Simulation summary

Q: What does r²SCAN give for ZnIrOsV (F-43m)?
A: The magnetic moment is 0.00 μB per formula unit.

Task: estimate the GGA-PBEsol result for Pt2CoFe (Fm-3m) (remark: not the ground state; doubtful).
Answer: magnetic moment 5.56 μB per formula unit

Task: estimate the r²SCAN result for Cs2IrO2F4 (C2/m).
Answer: magnetic moment 0.00 μB per formula unit

Q: What does r²SCAN give for WBiBaKO6 (P21/m)?
A: The magnetic moment is 0.00 μB per formula unit.

Q: What does PBE+U give for Cr2MnO5 (Cmcm) (remark: other calculations of this phase find no net moment)?
A: The magnetic moment is 9.00 μB per formula unit.

Task: estimate the r2SCANh result for Ga15CdCu16Se16S15At (P1).
Answer: magnetic moment 0.00 μB per formula unit

Q: What does r²SCAN give for C11b NbSi2?
A: The magnetic moment is 0.00 μB per formula unit.

Q: What does HSEsol give for Ca3SrLi6P2N8 (P21/c)?
A: The magnetic moment is 0.00 μB per formula unit.

Q: What does HSE06 give for Fe2Se3O9 (P63/m)?
A: The magnetic moment is 0.00 μB per formula unit.

Q: What does r²SCAN give for Zn2IrNb (F-43m)?
A: The magnetic moment is 0.00 μB per formula unit.

Task: estimate the r²SCAN result for Re2BaC2 (I4/mmm).
Answer: magnetic moment 0.00 μB per formula unit

Q: What does r²SCAN give for spinel Cr2NiO4 (Fd-3m) (remark: in its own antiferromagnetic order)?
A: The magnetic moment is 0.00 μB per formula unit.

Q: What does HSEsol give for SnMgBi2O6 (R3)?
A: The magnetic moment is 0.00 μB per formula unit.

Q: What does r²SCAN give for In3FeSc3Ge2 (P-62m)?
A: The magnetic moment is 0.00 μB per formula unit.

Task: estimate the r2SCAN+rVV10 result for MnGeSb2O8 (Cmmm) (remark: not the ground state).
Answer: magnetic moment 4.88 μB per formula unit

Task: estimate the r2SCAN+rVV10 result for BiPtSb (P213).
Answer: magnetic moment 0.00 μB per formula unit